r2SCAN+rVV10 run on Mg2SrAs2 (P-3m1, no. 164) finished: cell volume V = 123.9 Å³, number of formula units Z = 1
DFT-LDA run on Ti2InN (P63/mmc) finished: cell volume V = 109.1 Å³, number of atoms in the cell = 8, volume per atom = 13.63 Å³
GGA-PBE run on Nb3AlC2 (P63/mmc) finished: cell volume V = 162.1 Å³, number of formula units Z = 2
GGA-PBEsol run on Hg3Cd2S5 (R3m) finished: cell volume V (hexagonal axes, 30 atoms) = 757.1 Å³
AM05 run on La3Ca3As2PS3 (Cm, no. 8) finished: cell volume V (Z = 2) = 622.6 Å³
HSE run on Z phase (CrTaN) finished: cell volume V (Z = 2) = 65.33 Å³, volume per atom = 10.89 Å³
HSE06+D3 run on W3IrYSe12 (R3, no. 146) finished: cell volume V (hexagonal axes) = 1462 Å³, number of atoms in the cell = 51, volume per atom = 28.67 Å³
HSE06+D3(BJ) run on SnO (Pmn21, no. 31) finished: cell volume V (Z = 2) = 72.23 Å³, volume per atom = 18.06 Å³
vdW-DF3-opt1 run on Ti2BiKO6 (P4mm, no. 99) finished: cell volume V (Z = 1) = 123.3 Å³, volume per atom = 12.33 Å³
GGA-PBEsol run on Al2InB2As5 (R3m, no. 160) finished: cell volume V (hexagonal axes, Z = 3) = 600.1 Å³, volume per atom = 20.00 Å³
r²SCAN run on Zr3GaCN (P-3m1) finished: cell volume V = 182.8 Å³, number of atoms in the cell = 12
r²SCAN run on Al12Ca (I4/mmm, no. 139) finished: cell volume V (26 atoms) = 457.1 Å³